First-principles data

r²SCAN+rVV10 predicts that glassy Si<sub>0.37</sub>Y<sub>0.34</sub>Hf<sub>0.29</sub>O<sub>1.83</sub> (remark: a learned potential made the glass) has a volumetric mass density of 5.36 g/cm3.
r²SCAN+rVV10 predicts that orthorhombic Ba1 Cu1 In1 Se3 in #63 has an effective hole mass parallel to a of 0.68 m_e, a hole effective mass along the c axis of 2.4 m_e and a hole effective mass along b of 3.4 m_e.
DFT (r2SCAN) predicts that YScPt in P-62m has a modulus of rigidity (G) of 23.0 GPa, an E of 63.7 GPa, a ν of 0.39, a crystal density of 8.06 g/cm3, a B of 93.2 GPa and an elastic anisotropy (universal index) of 0.35.
DFT (r2SCAN) predicts that SrIrGaAl<sub>3</sub> in Pmma, no. 51 has an unscreened plasma frequency of 3.95 eV, a √⟨v_F²⟩ of 6.41 ×10⁵ m/s, a resistivity–mean free path product (ρλ) of 21.4 ×10⁻¹⁶ Ω m², a smallest intraband plasma frequency of 3.08 eV, a max. plasma freq. of 4.51 eV and a ρλ along the most favorable axis of 17.1 ×10⁻¹⁶ Ω m².
hybrid DFT (HSE06) predicts that TiGa<sub>2</sub>Al in I-4m2, no. 119 has a V/N of 15.5 Å³ per atom.
DFT (r2SCAN) predicts that TiTaZn<sub>4</sub> in F-43m, no. 216 has an electric field gradient (EFG) V<sub>zz</sub> at titanium nuclei of -0.76 ×10²¹ V/m², an asymmetry parameter η of the Ti EFG tensor of 0.00, a Ti quadrupolar coupling magnitude of 4.57 MHz, a maximum titanium nuclear quadrupole resonance (NQR) frequency of 0.978 MHz, an electric field gradient (EFG) V<sub>zz</sub> at tantalum nuclei of -6.73 ×10²¹ V/m² and an asymmetry parameter η of the Ta EFG tensor of 0.00.
r²SCAN with HSE06 band edges predicts that a Mn<sub>Sc</sub> center in scandium carbodiimide (Sc<sub>2</sub>(CN<sub>2</sub>)<sub>3</sub>) in R-3c, no. 167 has a number of unpaired spins in charge state +1 of 3, a number of unpaired spins in charge state 0 of 4 and a number of unpaired spins in charge state -1 of 5.
DFT-PBEsol predicts that Pt<sub>4</sub>CuZn<sub>3</sub> in I4/mmm, no. 139 ((110)-plane biaxial strain: +1.5%) has a D(E) averaged from about 0.2 eV below to about 0.2 eV above E<sub>F</sub> of 0.282 states/eV per atom, a strain-induced change in total energy of 6.244 meV per atom and a direction-averaged in-plane stress σ<sub>ip</sub> (positive for tension) of 4.857 GPa.